Simulation summary

We ran r2SCAN meta-GGA on CuAl5 (space group P4/mmm) and found that its unit-cell volume (Z = 1) is 90.12 Å³.

We ran DFT (PBEsol) on Cs3Na6SbAs2O12 (space group I222) and found that its cell volume (48 atoms) is 826.4 Å³.

When RbFeVO4 (space group I-4) is calculated with r²SCAN+rVV10, the unit cell volume (Z = 2) is 246.1 Å³.

When Y2STeSe (space group Cm) is calculated with r²SCAN+D3(BJ), the cell volume is 880.4 Å³ and the number of atoms in the cell is 30.

We ran PBE+U on Rb2CoTe2O6 (space group C2/m) and found that its cell volume V is 401.7 Å³ and its number of atoms in the cell is 22.

When ZrRh2Cu (space group P4/mmm) is calculated with r2SCAN meta-GGA, the volume of the unit cell is 59.02 Å³ and the number of formula units Z is 1.

We ran PET-OMat-S (machine-learned potential) on half-Heusler TiNiGe and found that its conventional cell volume (12 atoms) is 181.5 Å³.

When Pb2SnS3 (space group Pmmn) is calculated with DFT (PBEsol), the unit cell volume (Z = 2) is 300.5 Å³.

When cubic perovskite AgTaO3 is calculated with DFT (PBEsol), the unit cell volume is 61.84 Å³, the number of atoms in the cell is 5 and the volume per atom is 12.37 Å³.

We ran DFT-LDA on In2GaP2As (space group I-4m2) and found that its unit cell volume (Z = 2) is 287.0 Å³.

When TaNiAs (space group Pnma) is calculated with r²SCAN+rVV10, the unit cell volume is 166.6 Å³ and the number of formula units Z is 4.

When MnGa2Se4 (space group I-42m) is calculated with DFT (PBE), the unit cell volume (Z = 2) is 357.2 Å³ and the volume per atom is 25.51 Å³.

When SnGe3RuP4 (space group P1) is calculated with PET-OMat-S (machine-learned potential), the unit cell volume is 176.0 Å³ and the number of atoms in the cell is 9.

When PmAg3Te3 (space group R-3) is calculated with r²SCAN+rVV10, the unit cell volume (hexagonal axes) is 1161 Å³ and the number of formula units Z is 6.

We ran HSE06 hybrid DFT on α-Sr2VO4 and found that its cell volume V is 183.1 Å³ and its number of atoms in the cell is 14.

We ran TM on Mg3Zr2Ru (space group P4/mmm) and found that its volume of the conventional unit cell is 122.2 Å³ and its number of formula units Z is 1.

We ran r²SCAN+U on KAg2FeV2O8 (space group P-3) and found that its conventional cell volume is 189.0 Å³ and its number of atoms in the cell is 14.

We ran optB86b-vdW on BaOsSi (space group P4/nmm) and found that its cell volume (Z = 2) is 150.0 Å³ and its volume per atom is 25.00 Å³.

When CoAgInSb (space group P2/m) is calculated with SevenNet-0 (machine-learned potential), the volume of the unit cell is 163.2 Å³ and the number of formula units Z is 2.

We ran DFT (PBE) on hexagonal WC (space group P-6m2) and found that its cell volume is 21.05 Å³ and its number of formula units Z is 1.

When Pt2AuCu (space group P4/mmm) is calculated with r²SCAN+D3(BJ), the unit cell volume is 58.59 Å³ and the number of atoms in the cell is 4.

When Mn2Fe2Co3 (space group Imm2) is calculated with MEAM (force field), the unit cell volume is 162.0 Å³ and the number of atoms in the cell is 14.

When BaAgIn6 (space group P4/mmm) is calculated with HISS+SOC, the conventional cell volume is 220.5 Å³ and the number of formula units Z is 1.

When BiRu2O5 (space group Pnn2) is calculated with r²SCAN+rVV10, the unit cell volume is 390.7 Å³ and the number of formula units Z is 4.

We ran HSE06 hybrid DFT on InAl5As6 (space group P3m1) and found that its cell volume is 284.6 Å³ and its number of atoms in the cell is 12.

When CaSnGe2 (space group P4/mmm) is calculated with AM05, the unit cell volume (Z = 1) is 88.06 Å³.

When Hf7TiO16 (space group P-1) is calculated with r2SCAN meta-GGA, the volume of the conventional unit cell is 543.8 Å³, the number of atoms in the cell is 48 and the volume per atom is 11.33 Å³.

We ran HSEsol on NbS4 (space group C2) and found that its unit cell volume (40 atoms) is 1005 Å³ and its volume per atom is 25.13 Å³.

When HfNbAs (space group Pnma) is calculated with r2SCAN meta-GGA, the unit cell volume (Z = 4) is 215.0 Å³.

We ran r2SCAN meta-GGA on Ti6Sn2O (space group P-3m1) and found that its unit-cell volume is 144.7 Å³ and its number of formula units Z is 1.

When VWN2 (space group P-3m1) is calculated with MACE-MPA-0 (machine-learned potential), the unit cell volume (4 atoms) is 38.10 Å³.

When FeCo3 (space group Cmmm) is calculated with SCAN, the unit-cell volume is 87.66 Å³ and the number of formula units Z is 2.